V2MnRh3 (Cmmm) by r²SCAN → reflectance (450 nm) 64 %, reflectance (550 nm) 64 %, reflectance (633 nm) 64 %, reflectance (650 nm) 63 %
BaSrGe3 (Cmmm) by r²SCAN → reflectance (450 nm) 37 %, reflectance (550 nm) 37 %, reflectance (633 nm) 37 %, reflectance (650 nm) 38 %
Ta3Sb (P4/mmm) by r²SCAN → reflectance (450 nm) 50 %, reflectance (550 nm) 54 %, reflectance (633 nm) 56 %, reflectance (650 nm) 56 %
ScPt2Al4 (Pnma) by r²SCAN → reflectance (450 nm) 49 %, reflectance (550 nm) 51 %, reflectance (633 nm) 54 %, reflectance (650 nm) 55 %
Ti2Mo2C3 (C2/m) by r²SCAN → reflectance (450 nm) 49 %, reflectance (550 nm) 53 %, reflectance (633 nm) 53 %, reflectance (650 nm) 53 %
Cu7Ga (Fm-3m) by r²SCAN → reflectance (450 nm) 50 %, reflectance (550 nm) 66 %, reflectance (633 nm) 77 %, reflectance (650 nm) 80 %
AgGa2S4 (P-42m) by r²SCAN → reflectance (450 nm) 13 %, reflectance (550 nm) 10 %, reflectance (633 nm) 11 %, reflectance (650 nm) 11 %
LaZrSb2 (R-3m) by r²SCAN+rVV10 → reflectance (450 nm) 41 %, reflectance (550 nm) 40 %, reflectance (633 nm) 40 %, reflectance (650 nm) 41 %
Ta2GeC (R3m) by r²SCAN → reflectance (450 nm) 46 %, reflectance (550 nm) 49 %, reflectance (633 nm) 55 %, reflectance (650 nm) 56 %
Te3Se (Im-3m) by r²SCAN+rVV10 → reflectance (450 nm) 96 %, reflectance (550 nm) 96 %, reflectance (633 nm) 97 %, reflectance (650 nm) 97 %
Nb5GaSi2 (I4/mcm) by r²SCAN → reflectance (450 nm) 50 %, reflectance (550 nm) 50 %, reflectance (633 nm) 52 %, reflectance (650 nm) 53 %
LaPdAlGe2 (I-4m2) by r²SCAN → reflectance (450 nm) 52 %, reflectance (550 nm) 51 %, reflectance (633 nm) 48 %, reflectance (650 nm) 49 %
Mn2AuC (P63/mmc) by r²SCAN → reflectance (450 nm) 48 %, reflectance (550 nm) 53 %, reflectance (633 nm) 60 %, reflectance (650 nm) 61 %
Mg4RhPt3 (P4/mmm) by r²SCAN → reflectance (450 nm) 60 %, reflectance (550 nm) 65 %, reflectance (633 nm) 72 %, reflectance (650 nm) 71 %
SrCu4In2 (I4/mcm) by r²SCAN → reflectance (450 nm) 54 %, reflectance (550 nm) 55 %, reflectance (633 nm) 49 %, reflectance (650 nm) 50 %
ScHf3Pd4 (Pm) by r²SCAN → reflectance (450 nm) 42 %, reflectance (550 nm) 49 %, reflectance (633 nm) 51 %, reflectance (650 nm) 51 %
Pd7SnP2Te2 (I4/mmm) by r²SCAN → reflectance (450 nm) 64 %, reflectance (550 nm) 67 %, reflectance (633 nm) 69 %, reflectance (650 nm) 69 %
CaRhAl (Pbcm) by r²SCAN → reflectance (450 nm) 48 %, reflectance (550 nm) 53 %, reflectance (633 nm) 55 %, reflectance (650 nm) 56 %
YNi2RuGa4 (R-3m) by r²SCAN → reflectance (450 nm) 46 %, reflectance (550 nm) 48 %, reflectance (633 nm) 53 %, reflectance (650 nm) 54 %
LiV2O4 (R-3m) by r²SCAN+U → reflectance (450 nm) 13 %, reflectance (550 nm) 8 %, reflectance (633 nm) 4 %, reflectance (650 nm) 6 %
Sc6As2P3S (C2/m) by r²SCAN → reflectance (450 nm) 38 %, reflectance (550 nm) 39 %, reflectance (633 nm) 38 %, reflectance (650 nm) 38 %
Th5Sn4 (P63/mcm) by r²SCAN → reflectance (450 nm) 53 %, reflectance (550 nm) 57 %, reflectance (633 nm) 55 %, reflectance (650 nm) 56 %
La3ScAl8 (P3m1) by r²SCAN → reflectance (450 nm) 64 %, reflectance (550 nm) 62 %, reflectance (633 nm) 62 %, reflectance (650 nm) 61 %
Sr2Mg5Al5 (Pmmm) by r²SCAN → reflectance (450 nm) 68 %, reflectance (550 nm) 66 %, reflectance (633 nm) 66 %, reflectance (650 nm) 67 %
SrGa2Al4 (Cmmm) by r²SCAN → reflectance (450 nm) 72 %, reflectance (550 nm) 68 %, reflectance (633 nm) 65 %, reflectance (650 nm) 65 %
SrIrSn5 (P4/mmm) by r²SCAN → reflectance (450 nm) 60 %, reflectance (550 nm) 58 %, reflectance (633 nm) 60 %, reflectance (650 nm) 60 %
SrPtCuSb2 (P4/nmm) by r²SCAN → reflectance (450 nm) 41 %, reflectance (550 nm) 31 %, reflectance (633 nm) 37 %, reflectance (650 nm) 40 %
Zn2Ga5Al2 (Ima2) by r²SCAN → reflectance (450 nm) 84 %, reflectance (550 nm) 83 %, reflectance (633 nm) 83 %, reflectance (650 nm) 83 %
La4Cu3Sb8 (I-42m) by r²SCAN+rVV10 → reflectance (450 nm) 43 %, reflectance (550 nm) 43 %, reflectance (633 nm) 41 %, reflectance (650 nm) 41 %
HfTaTe4 (P2/m) by r²SCAN+rVV10 → reflectance (450 nm) 27 %, reflectance (550 nm) 25 %, reflectance (633 nm) 35 %, reflectance (650 nm) 38 %
Ca6As2ON (P4/mmm) by r²SCAN → reflectance (450 nm) 25 %, reflectance (550 nm) 18 %, reflectance (633 nm) 11 %, reflectance (650 nm) 9 %
Hf2ZrIrAu2Ga3 (Amm2) by r²SCAN → reflectance (450 nm) 44 %, reflectance (550 nm) 47 %, reflectance (633 nm) 49 %, reflectance (650 nm) 50 %